Li6NClF2 in C2/m by r²SCAN => calculated smallest direct band-gap energy Eg,dir 2.34 eV
Sc₅Co₄Rh in P4/mmm by r²SCAN => optical absorption per unit volume of a small spherical particle in water between 400 and 700 nm 14 μm²/μm³, optical absorption per unit volume of a small spherical particle in water between 700 and 1350 nm 5.9 μm²/μm³
cubic ScF₃(110)/tetragonal CuInSe₂(110) by r2SCAN+rVV10 => separation work 0.818 J/m2, shortest film–substrate distance 2.18 Å, dipole potential step across the interface 1.56 eV
Y₂In in P6₃/mmc by r²SCAN => mean on-site interatomic force constant (IFC) for Y 76 N/m, mean on-site interatomic force constant (IFC) for In 72 N/m